Sr2Al2SiO7 in Cmm2 by DFT-r2SCAN => conventional cell volume (Z = 4) 649.4 Å³, volume per atom 13.53 Å³
tetragonal Hf4O5 in #87 by MACE-MPA-0 (machine-learned potential) => conventional cell volume 220.6 Å³, number of atoms in the cell 18
WZ AlAs by PET-OMat-S+D3(BJ) (machine-learned potential) => unit cell volume 91.02 Å³, number of atoms in the cell 4
orthorhombic KV4O10 in #63 by vdW-DF-cx => cell volume V (Z = 4) 787.8 Å³